DFT results

| Compound | Method | Remark | Electron barrier [eV] | Hole barrier [eV] |
|---|---|---|---|---|
| C2/m TaSb2(20-1) on P-3m1 Ge2Sb2Te5(0001) | r²SCAN+rVV10 with HSE06 band edges | this method failed a lab check: a barrier's change between two metals on one substrate | 0.230 | 0.103 |